{"compound": "CaLiLuIn", "space_group": "F-43m", "method": "HSE06", "unit-cell volume [Å³]": 422.0, "number of atoms in the cell": 16}
{"compound": "CdHg₂Zn₂Te₅", "space_group": "Imm2", "method": "PBEsol", "unit-cell volume [Å³]": 634.0, "number of atoms in the cell": 20}
{"compound": "double perovskite Ba₂ScTaO₆", "space_group": "Fm-3m", "method": "PET-OMAD-S (machine-learned potential)", "cell volume V (40 atoms) [Å³]": 551.4}
{"compound": "SrCaAl₄O₈", "space_group": "Imm2", "method": "r2SCAN", "unit cell volume [Å³]": 355.6, "number of formula units Z": 2}
{"compound": "KAlBiH", "space_group": "P3m1", "method": "PBEsol", "unit cell volume [Å³]": 103.4, "number of formula units Z": 1, "volume per atom [Å³]": 25.86}
{"compound": "Cd₄Zn₃S₅Te₂", "space_group": "R3m", "method": "PBEsol", "unit-cell volume (hexagonal axes, 42 atoms) [Å³]": 1035}
{"compound": "Ba6Co2ON6", "space_group": "R-3", "method": "r2SCAN", "unit cell volume (hexagonal axes, 45 atoms) [Å³]": 937.3}
{"compound": "rock-salt MgSe", "space_group": "Fm-3m", "method": "PBEsol+D3", "unit cell volume [Å³]": 162.0, "number of atoms in the cell": 8}
{"compound": "Ra₂H₂Po", "space_group": "I4/mmm", "method": "r²SCAN+rVV10", "cell volume V (10 atoms) [Å³]": 299.3}
{"compound": "TcAs3", "space_group": "Pnma", "method": "HSE06", "volume of the conventional unit cell (Z = 4) [Å³]": 289.1}
{"compound": "Co₂NiAl", "space_group": "Fm-3m", "method": "BEEF-vdW", "unit-cell volume [Å³]": 183.5, "number of formula units Z": 4, "volume per atom [Å³]": 11.47}
{"compound": "Zr₂SiSe", "space_group": "P6₃/mmc", "method": "r2SCAN", "cell volume V (8 atoms) [Å³]": 162.3}